Calculated properties

Formula, Space group, Method, γ (r2SCAN) [mJ/(mol K²)]
B2 Os1 Sc1, Pnma, r²SCAN with the coupling to phonons, 4.82
Pa3Al, I4/mmm, r²SCAN with the coupling to phonons, 20.09